{"compound": "CaZn2Se3", "space_group": "Cc, no. 9", "method": "DFT (r2SCAN)", "volumetric mass density [g/cm^3]": 4.29, "formation energy with respect to competing phases [meV/atom]": 150, "cohesive energy [eV/atom]": 3.29}